{"formula": "Tl₃Bi₂SbSe₆", "sg": "C2/m", "xc": "r²SCAN+rVV10 shifted to the HSE06 gap", "theoretical onset above band gap [eV]": 0.47, "onset of direct absorption at 10 per μm [eV]": 1.56, "direct absorption at 589 nm [per μm]": 28, "efficiency of an ideal solar cell 0.5 μm thick by direct absorption [%]": 4.4}
{"formula": "MgPt₂Al", "sg": "P4/mmm", "case": "neutral aluminum-site vacancy, Al-rich regime", "xc": "r2SCAN", "formation energy [eV]": 1.79}
{"formula": "KNaAgBr3", "sg": "P21/m", "xc": "r²SCAN+rVV10", "energy above hull [meV/atom]": 33, "cohesive energy [eV/atom]": 2.98, "density [g/cm³]": 3.90}
{"formula": "niobium diarsenide (NbAs₂)", "sg": "C2/m", "xc": "r2SCAN", "mean distance from Nb to its 11 nearest neighbours [Å]": 2.868}
{"formula": "Mn3Pt5", "sg": "Cmmm", "xc": "PBEsol", "resistivity at 300 K (a) [μΩ cm]": 12, "resistivity at 300 K (b) [μΩ cm]": 9.1, "resistivity at 300 K (c) [μΩ cm]": 12}
{"formula": "dizirconium carbide (Zr₂C)", "sg": "P-3m1", "case": "(0001) face", "xc": "r²SCAN+rVV10", "work function [eV]": 3.78}
{"formula": "rhombohedral Ba₃As₂O₈(0001) on a cubic InP(110) substrate", "xc": "r²SCAN+rVV10", "work of separation [J/m²]": 0.31, "shortest distance across [Å]": 2.26, "interface dipole [eV]": -2.01}
{"formula": "Fe₂CrSi", "sg": "Fm-3m", "xc": "r²SCAN and PBEsol+U", "strongest infrared line [cm-1]": 352, "strongest infrared line's intensity [km/mol]": 4480, "total infrared intensity [km/mol]": 7428, "highest polar longitudinal frequency [cm-1]": 457}
{"formula": "hafnium oxide (HfO₂)", "sg": "Pca2₁", "case": "carbon dopant on an oxygen site, 4a site at (0.23, 0.96, 0.75)", "xc": "HSE06", "transition level above valence band (-1/-2) [eV]": 3.04, "transition level below conduction band (-1/-2) [eV]": 3.05}
{"formula": "Ca₂PbCdCl₈", "sg": "P2/m", "xc": "r²SCAN+rVV10", "volume [Å³/atom]": 27.6}
{"formula": "B2 neptunium arsenide", "xc": "r2SCAN", "magnetic moment [μB/atom]": 2.00}
{"formula": "PdReCl₆", "sg": "C2/m", "xc": "r²SCAN+rVV10", "magnetic moment [μB/atom]": 0.00}